DFT results

1. F13Pd2Tl5 (space group I4/mmm): r2SCAN cell volume V 615.6 Å³, number of formula units Z 2, volume per atom 15.39 Å³
2. Cu2GdO2ScTe2 (space group P4mm): PBEsol cell volume V (Z = 1) 138.6 Å³
3. MoSe6W (space group Amm2): BEEF-vdW cell volume V 426.3 Å³, number of atoms in the cell 16
4. Co4GeMn3 (space group I4/mmm): r2SCAN cell volume V (Z = 2) 183.8 Å³
5. Mg6ZrBi (space group Amm2): r2SCAN cell volume V 367.8 Å³, number of atoms in the cell 16
6. B4RuYb (space group Pbam): r2SCAN cell volume V 237.4 Å³, number of formula units Z 4
7. TiO (space group Fm-3m): PBEsol cell volume V (Z = 4) 75.63 Å³
8. O12UY6 (space group R-3): PBEsol cell volume V (hexagonal axes, 57 atoms) 787.7 Å³
9. Mg3Rh4Ti (space group R-3m): r2SCAN cell volume V (hexagonal axes, Z = 3) 350.7 Å³, volume per atom 14.61 Å³
10. 2H-MoS2 (space group P63/mmc): r2SCAN+rVV10 cell volume V 109.3 Å³, number of atoms in the cell 6, volume per atom 18.22 Å³
11. GaMg3Sn4 (space group Pmmm): PET-MAD-S 1.6 (machine-learned potential) cell volume V 184.4 Å³, number of formula units Z 1
12. As2MgPb2 (space group R-3m): r2SCAN+rVV10 cell volume V (hexagonal axes, 15 atoms) 393.0 Å³
13. K2Co2O5 (space group R-3m): r2SCAN+U cell volume V (hexagonal axes) 431.2 Å³, number of formula units Z 3, volume per atom 15.97 Å³
14. PbHfO4 (space group P-421m): r2SCAN+rVV10 cell volume V (Z = 2) 158.4 Å³
15. Ba3HfO9Ti2 (space group P4mm): MACE-MPA-0 (machine-learned potential) cell volume V (15 atoms) 206.5 Å³, volume per atom 13.77 Å³
16. AlB2MoO6 (space group Pnn2): r2SCAN+U cell volume V 192.2 Å³, number of atoms in the cell 20, volume per atom 9.610 Å³
17. AlBi2O6Ru (space group R-3): PBEsol cell volume V (hexagonal axes) 344.0 Å³, number of formula units Z 3
18. Ba4Bi2Se (space group I4/mmm): PBEsol cell volume V 636.1 Å³, number of formula units Z 2, volume per atom 45.44 Å³
19. AlAuPt2 (space group P4/mmm): LDA cell volume V (Z = 1) 58.77 Å³
20. SrScMg4 (space group F-43m): r2SCAN cell volume V (Z = 4) 646.8 Å³
21. MoN2Zr (space group P63/mmc): r2SCAN cell volume V (8 atoms) 87.92 Å³
22. B6Bi2O9 (space group C2): r2SCAN+rVV10 cell volume V 462.7 Å³, number of atoms in the cell 34
23. Al7BZr4 (space group P-6m2): r2SCAN+D3(BJ)-ATM cell volume V (Z = 1) 203.9 Å³
24. BaPt3ZnAl4 (space group Cmcm): r2SCAN+rVV10 cell volume V (Z = 4) 681.8 Å³, volume per atom 18.94 Å³